CoAsO4 (I41md) was studied in r2SCAN+U, where its modulus of rigidity equals 126 GPa and its Young's modulus of elasticity equals 323 GPa.